Calculations on monoclinic Tl2NdTbS4 (P2/m) with hybrid DFT (HSE06) (remark: 4f levels left out) yield a calculated electronic band gap of 2.11 eV.
Calculations on orthorhombic MgH4C4O6 (I222) with DFT (r2SCAN) yield a ratio of bulk modulus to shear modulus of 1.64, a longitudinal wave velocity of 6.42 km/s, a transverse sound velocity of 3.72 km/s, an average sound velocity of 4.13 km/s, a θ_Debye of 595 K and a lower limit of lattice thermal conductivity of 1.8 W/(m·K).
Calculations on triclinic AgZn3InS5 (P1) with DFT (r2SCAN) yield an Eb (hydrogenic donor) of 35.0 meV, a donor Bohr radius of 23.1 Å and a total (electronic + ionic) dielectric constant ε0 for screening of a point charge of 8.9.
With DFT (r2SCAN), we obtain for CaCu5-type LaNi5 a maximum local magnetic moment of 0.49 μB, a magnetisation μ0M of 0.25 T, a modulus of the electron spin polarization P(EF) of 56 % and a min(E_non-FM) − EFM of 25 meV per magnetic atom.